Computed values

At the r2SCAN with spin-orbit coupling in second variation level, TaFe7C (space group Cmmm, No. 65) shows an orbital magnetic moment of the most magnetic atom (r2SCAN) of 0.057 μ_B.